Computed values

DFT-r2SCAN run on ZrTi2O6 (Cm, monoclinic) (remark: signs depend on the cell's orientation) finished: Pockels tensor component r13 = 1.76 pm/V, Pockels tensor component r51 = 1.49 pm/V, Pockels tensor component r53 = 0.60 pm/V, Pockels tensor component r21 = 0.20 pm/V
DFT-r2SCAN run on MgHgZn2S4 (I-42m, tetragonal) (remark: signs depend on the cell's orientation) finished: Pockels tensor component r63 = -4.05 pm/V, Pockels tensor component r41 = -3.79 pm/V
DFT-r2SCAN run on Ag2InAsS4 (P1, triclinic) (remark: signs depend on the cell's orientation) finished: Pockels tensor component r21 = 4.00 pm/V, Pockels tensor component r13 = 3.60 pm/V, Pockels tensor component r61 = 3.27 pm/V, Pockels tensor component r22 = 3.25 pm/V, Pockels tensor component r41 = -2.67 pm/V, Pockels tensor component r51 = 2.13 pm/V
DFT-r2SCAN run on Y2Ag2Se3S (Cm, monoclinic) (remark: signs depend on the cell's orientation) finished: Pockels tensor component r62 = 0.17 pm/V, Pockels tensor component r51 = 0.17 pm/V, Pockels tensor component r13 = -0.10 pm/V, Pockels tensor component r21 = -0.07 pm/V